Simulation summary

scandium aluminum ruthenium oxide (Sc2AlRuO6) in R3, no. 146 by PBE → volume of the conventional unit cell (hexagonal axes) 322.3 Å³, number of formula units Z 3
face-centered cubic cobalt by r2SCAN → volume of the conventional unit cell (4 atoms) 43.36 Å³
Ag2HfCl6 in P-31m by LDA → volume of the conventional unit cell (9 atoms) 206.6 Å³
praseodymium cobalt oxide (Pr2CoO4) in Cmce, no. 64 by r²SCAN+U → volume of the conventional unit cell (28 atoms) 381.4 Å³, volume per atom 13.62 Å³
Ba2CuPd3Zn4 intermetallic in C222, no. 21 by PBEsol → volume of the conventional unit cell 401.8 Å³, number of formula units Z 2, volume per atom 20.09 Å³
Al4P3As in R-3m, no. 166 by SOGGA → volume of the conventional unit cell (hexagonal axes) 391.6 Å³, number of formula units Z 3, volume per atom 16.32 Å³
Fe4Rh4Pt5 intermetallic in I4/m, no. 87 by r2SCAN → volume of the conventional unit cell (Z = 2) 367.6 Å³
GeTiCSn in P3m1, no. 156 by AM05 → volume of the conventional unit cell 73.29 Å³, number of formula units Z 1, volume per atom 18.32 Å³
PtTiS3Te in P3m1, no. 156 by rVV10 → volume of the conventional unit cell 132.0 Å³, number of atoms in the cell 6
Al2Au2Sn intermetallic in P3m1, no. 156 by MACE-MPA-0 (machine-learned potential) → volume of the conventional unit cell (5 atoms) 106.9 Å³
magnesium zinc telluride (Mg3ZnTe4) in P1, no. 1 by r²SCAN+rVV10 → volume of the conventional unit cell (24 atoms) 768.5 Å³
Li2ZrCl6 (lithium zirconium chloride) in P4_2/mnm, no. 136 by r²SCAN+rVV10 → volume of the conventional unit cell 398.0 Å³, number of atoms in the cell 18
Ga4SeTe5 in Imm2, no. 44 by SevenNet-l3i5 (machine-learned potential) → volume of the conventional unit cell (20 atoms) 534.8 Å³, volume per atom 26.74 Å³
α-tellurium dioxide in P4_12_12, no. 92 by r2SCAN → volume of the conventional unit cell (12 atoms) 180.8 Å³, volume per atom 15.07 Å³
Ti5SiN8 in F-43m, no. 216 by PBE → volume of the conventional unit cell (Z = 4) 589.8 Å³
wurtzite InN in P63mc by PBEsol → volume of the conventional unit cell (4 atoms) 62.10 Å³, volume per atom 15.53 Å³
CdPb3S4 in Pm-3m by HSE06 → volume of the conventional unit cell (8 atoms) 200.9 Å³
TiGeCSi in P3m1 by MACE-MPA-0 (machine-learned potential) (remark: doubtful: it relaxed to a cell whose proportions differ from the given one's by over 8%) → volume of the conventional unit cell 63.95 Å³, number of formula units Z 1, volume per atom 15.99 Å³
barium zinc nitride (Ba3Zn3N4) in P4/mmm, no. 123 by r2SCAN → volume of the conventional unit cell (30 atoms) 610.5 Å³
Cd2NF in I41/amd by MS0 → volume of the conventional unit cell 241.4 Å³, number of formula units Z 4
B4NPAs2 in R3m by PET-MAD-S 1.6 (machine-learned potential) → volume of the conventional unit cell (hexagonal axes) 270.4 Å³, number of formula units Z 3
Mn4Ni5 in I4/mmm by r2SCAN (remark: not the ground state; doubtful) → volume of the conventional unit cell (18 atoms) 186.7 Å³
CdAsP in P4_12_12, no. 92 by HSE06 → volume of the conventional unit cell (Z = 8) 614.4 Å³
BaTa2O6 (barium metatantalate) in P-31m, no. 162 by r2SCAN → volume of the conventional unit cell (Z = 1) 140.8 Å³, volume per atom 15.65 Å³